Simulation summary

At the r2SCAN meta-GGA level, Si0.71La0.29O1.17N0.46 glass (remark: a learned potential made the glass) shows a form. energy of -2.592 eV atom⁻¹.